{"formula": "Ni2CoTe4", "sg": "Imma", "xc": "hybrid DFT (HSE06)", "calculated fundamental gap including spin–orbit effects [eV]": 0.00}
{"formula": "Cd4MgS5", "sg": "I-4m2", "xc": "CAM-B3LYP", "calculated minimum direct band gap [eV]": 5.050}